First-principles data

Y2Mo3O12 (Pba2, No. 32) by r2SCAN → Mo–O nearest-neighbor distance 1.75 Å, Y–O nearest-neighbor distance 2.23 Å
LiV3O6(TeO3)2 (P-1, No. 2) by r2SCAN → V–O nearest-neighbor distance 1.59 Å, Te–O nearest-neighbor distance 1.88 Å, Li–O nearest-neighbor distance 1.92 Å
BaLaAuSe2S (Cmcm) by r2SCAN+rVV10 → Au–S nearest-neighbor distance 2.60 Å, Au–Se nearest-neighbor distance 2.62 Å, La–S nearest-neighbor distance 2.89 Å, Ba–S nearest-neighbor distance 3.15 Å
KNiUTe3 (Cmcm, No. 63) by r2SCAN+rVV10 → Ni–Te nearest-neighbor distance 2.58 Å, U–Te nearest-neighbor distance 3.01 Å, K–Te nearest-neighbor distance 3.49 Å
Sc5Zr4Ag (P4/mmm) by r2SCAN → Sc–Ag nearest-neighbor distance 2.99 Å, Sc–Zr nearest-neighbor distance 3.18 Å, Sc–Sc nearest-neighbor distance 3.23 Å
K3Ce2VSe6 (C2/m) by r2SCAN+rVV10 → V–Se nearest-neighbor distance 2.74 Å, Ce–Se nearest-neighbor distance 2.91 Å, K–Se nearest-neighbor distance 3.22 Å
Ba2NbO3N (Cmcm, No. 63) by r2SCAN → Nb–N nearest-neighbor distance 1.98 Å, Nb–O nearest-neighbor distance 2.03 Å, Ba–O nearest-neighbor distance 2.73 Å
Ba6PtIn2O (Fm-3m, No. 225) by r2SCAN → Ba–O nearest-neighbor distance 2.74 Å, Ba–Pt nearest-neighbor distance 3.04 Å, Ba–In nearest-neighbor distance 4.09 Å
TiCo2Sn2 (Pmmn, No. 59) by r2SCAN → Co–Sn nearest-neighbor distance 2.54 Å, Ti–Co nearest-neighbor distance 2.55 Å
Ca2Rh5Ga4 (Fmmm, No. 69) by r2SCAN → Rh–Ga nearest-neighbor distance 2.40 Å, Ca–Ga nearest-neighbor distance 3.26 Å
BaRuIrGe2 (I-4m2, No. 119) by r2SCAN → Ir–Ge nearest-neighbor distance 2.44 Å, Ru–Ge nearest-neighbor distance 2.44 Å, Ba–Ge nearest-neighbor distance 3.48 Å
YCuGa (C2/m, No. 12) by r2SCAN → Cu–Ga nearest-neighbor distance 2.49 Å, Y–Cu nearest-neighbor distance 2.95 Å
SrLaRu2Ge2 (P4mm, No. 99) by r2SCAN → Ru–Ge nearest-neighbor distance 2.50 Å, La–Ru nearest-neighbor distance 3.03 Å, Sr–Ru nearest-neighbor distance 3.20 Å
SrLaSi2 (Amm2, No. 38) by r2SCAN → Si–Si nearest-neighbor distance 2.49 Å, La–Si nearest-neighbor distance 3.18 Å, Sr–Si nearest-neighbor distance 3.21 Å
Y3Cu4Zn2 (Amm2, No. 38) by r2SCAN → Cu–Zn nearest-neighbor distance 2.54 Å, Cu–Cu nearest-neighbor distance 2.55 Å, Y–Cu nearest-neighbor distance 2.86 Å
Y2Fe14B (P42/mnm, No. 136) by r2SCAN → Fe–B nearest-neighbor distance 2.07 Å, Fe–Fe nearest-neighbor distance 2.37 Å, Y–B nearest-neighbor distance 2.88 Å, Y–Fe nearest-neighbor distance 3.01 Å
Ca13Zn2 (P-1, No. 2) by r2SCAN → Ca–Zn nearest-neighbor distance 3.09 Å, Ca–Ca nearest-neighbor distance 3.60 Å
2H-AuAlO2 (P63/mmc) by r2SCAN → Al–O nearest-neighbor distance 1.92 Å, Au–O nearest-neighbor distance 2.11 Å
Na2SrMnI6 (R3, No. 146) by r2SCAN+U+rVV10 → Mn–I nearest-neighbor distance 2.92 Å, Na–I nearest-neighbor distance 3.09 Å, Sr–I nearest-neighbor distance 3.23 Å
Tl2Ac2US6 (C2/m, No. 12) by r2SCAN+rVV10 → U–S nearest-neighbor distance 2.72 Å, Ac–S nearest-neighbor distance 2.96 Å, Tl–S nearest-neighbor distance 3.18 Å
Fr2CeCl6 (P-3m1, No. 164) by r2SCAN+U → Ce–Cl nearest-neighbor distance 2.63 Å, Fr–Cl nearest-neighbor distance 3.77 Å
CaYNi4Si4 (P4/mmm, No. 123) by r2SCAN → Ni–Si nearest-neighbor distance 2.29 Å, Y–Si nearest-neighbor distance 3.05 Å, Ca–Si nearest-neighbor distance 3.07 Å
SrZnAsF (P4/nmm, No. 129) by r2SCAN → Sr–F nearest-neighbor distance 2.48 Å, Zn–As nearest-neighbor distance 2.56 Å
SrCa3Ti4O12 (Pm, No. 6) by r2SCAN → Ti–O nearest-neighbor distance 1.90 Å, Ca–O nearest-neighbor distance 2.34 Å, Sr–O nearest-neighbor distance 2.45 Å
Ba4AsPI2 (P2/m, No. 10) by r2SCAN+rVV10 → Ba–P nearest-neighbor distance 3.20 Å, Ba–As nearest-neighbor distance 3.24 Å, Ba–I nearest-neighbor distance 3.67 Å
Ba3AsN (C2/m) by r2SCAN+rVV10 → Ba–N nearest-neighbor distance 2.56 Å, Ba–As nearest-neighbor distance 3.52 Å
Sr2Pd3SnGe4 (P-4m2, No. 115) by r2SCAN → Pd–Ge nearest-neighbor distance 2.48 Å, Sn–Ge nearest-neighbor distance 2.74 Å, Sr–Ge nearest-neighbor distance 3.31 Å
C4H5BrN2S (Pca21) by r2SCAN+rVV10 → H–N nearest-neighbor distance 1.04 Å, C–H nearest-neighbor distance 1.08 Å, C–N nearest-neighbor distance 1.33 Å, C–S nearest-neighbor distance 1.66 Å, H–Br nearest-neighbor distance 2.16 Å
CaMg3Rh (P21/m, No. 11) by r2SCAN → Mg–Rh nearest-neighbor distance 2.63 Å, Ca–Rh nearest-neighbor distance 2.93 Å
TlBi2PuO8 (C2/m, No. 12) by r2SCAN → Pu–O nearest-neighbor distance 1.86 Å, Tl–O nearest-neighbor distance 2.02 Å, Bi–O nearest-neighbor distance 2.13 Å
LaYPd5Ge2 (P4/mmm, No. 123) by r2SCAN → Ge–Ge nearest-neighbor distance 2.42 Å, Pd–Ge nearest-neighbor distance 2.47 Å, La–Pd nearest-neighbor distance 3.00 Å, Pd–Pd nearest-neighbor distance 3.00 Å, Y–Ge nearest-neighbor distance 3.25 Å
NaFe2O3 (P21/m) by r2SCAN+U → Fe–O nearest-neighbor distance 1.95 Å, Na–O nearest-neighbor distance 2.36 Å